First-principles data

r²SCAN gives NiPt (P-6m2, No. 187) a ⟨q_Bader⟩(Ni) of 0.36 e and a ⟨q_Bader⟩(Pt) of -0.36 e.